DFT results

compound; symmetry; case; theory; remark; result
L10 CoPt; P4/mmm; -2.4% uniaxial strain along [110]; MEAM (force field); -; lowest optical phonon at the zone centre (negative if imaginary) 166.3 cm⁻¹
BaSr(O2)2; C2/m; holes; HSE06 + SOC; -; "highest power factor over relaxation time (300 K) 15 ×10¹⁰ W/(m K² s); highest power factor over relaxation time (600 K) 39 ×10¹⁰ W/(m K² s); highest power factor over relaxation time (900 K) 58 ×10¹⁰ W/(m K² s)"
tetragonal Ti5Se4; No. 87; -; PBEsol; -; volume 17.5 Å³/atom
trigonal SrMg2P2(10-11); No. 164; Mg-terminated, with P beneath; r2SCAN; -; surface energy 0.62 J/m2
trigonal BaSr2MgSi2O8; No. 164; evaluated at temperature T = 300 K; r2SCAN; -; "cubic forces at classical thermal displacements percent of harmonic 14; four phonon percent of heat carrying phonons scattering 21; tunnelling percent of conductivity 15"
monoclinic TaNb3As2P2; No. 8; -3.6% biaxial strain parallel to (001); r2SCAN; -; lowest optical phonon at the zone centre (negative if imaginary) 142.9 cm⁻¹
monoclinic Tl5LaSe4; No. 12; -; r2SCAN+rVV10; -; "mean Bader charge (Tl) 0.46 e; mean Bader charge (La) 1.83 e; mean Bader charge (Se) -1.04 e"
tetragonal La4Zn; No. 139; -; r2SCAN; -; "nearest neighbours (La–Zn) 3.23 Å; nearest neighbours (La–La) 3.54 Å"
trigonal Hf2TiNbGa2; No. 164; -; r2SCAN; -; "shear modulus 69 GPa; Young's modulus 176 GPa"
monoclinic SrCaY2Se4; No. 10; -; r2SCAN+rVV10; -; "permittivity at 633 nm (ε1) -0.08; permittivity at 633 nm (ε2) 1.4"
Im-3m K(110) on Fm-3m K2S(110), fit 2; -; -; r2SCAN+rVV10; -; "shortest distance across 3.06 Å; interface dipole 0.420 eV"
monoclinic La2CuS4; No. 14; -; r2SCAN + SOC; -; undoped Seebeck coefficient with scattering by density of states (900 K) 508 μV/K
monoclinic Pb4CdSeSTe3; No. 8; -; PET-OMat-S (machine-learned potential); -; "shear modulus (Hill average) 14.47 GPa; Young's modulus (Hill average) 38.00 GPa; highest zone-centre vibration of the computed cell 165.4 cm⁻¹; energy of mixing from Pb4CdSe2Te3 and Pb4CdS2Te3 in the Cm structure 4.562 meV/atom; Poisson's ratio (Hill average) 0.313; longitudinal speed of sound in a polycrystal 2.641 km/s"
α-Bi2Mo3O12; -; holes; r2SCAN + SOC; -; "highest power factor over relaxation time (300 K) 6.9 ×10¹⁰ W/(m K² s); highest power factor over relaxation time (600 K) 12 ×10¹⁰ W/(m K² s); highest power factor over relaxation time (900 K) 14 ×10¹⁰ W/(m K² s)"
rhombohedral KNi2Se3; No. 166; -; r2SCAN; -; "electron mass (in the ab plane) 0.30 m_e; electron mass (along c) 0.76 m_e"
orthorhombic CaIrB; No. 64; -; r2SCAN; -; formation energy -0.64 eV/atom
trigonal La3Zn2Al; No. 164; -; r2SCAN; -; states at the Fermi level 1.06 per eV per atom
tetragonal Pd5SnSi; No. 123; -; PBEsol + SOC; -; highest phonon energy 46 meV
monoclinic IrSb2; No. 14; substitutional tellurium on the antimony site (TeSb), 4e Wyckoff site, (x, y, z) = (0.16, 0.64, 0.32); r2SCAN with HSE06 band edges; further charges may be stable; "transition level above valence band (+1/-1) 0.55 eV; transition level below conduction band (+1/-1) 0.21 eV"
triclinic C32H36Cl2N4O4Ru; No. 2; -; r2SCAN+rVV10; -; "energy above hull 177 meV/atom; cohesive energy 4.88 eV/atom; density 1.61 g/cm³"
trigonal Al3AsSb2; No. 156; pressurized to 2 GPa; PBEsol; -; volume 26.1 Å³/atom
orthorhombic C6H4Cl2N2Ni; No. 62; -; r2SCAN+rVV10; -; magnon bandwidth 30 meV
rhombohedral Ca2AuP; No. 160; -; PBEsol; without LO-TO splitting; highest zone-center phonon frequency 266 cm-1
SrHo2O4; Pnma; -; r2SCAN; -; "nearest neighbours (Ho–O) 2.20 Å; nearest neighbours (Sr–O) 2.60 Å"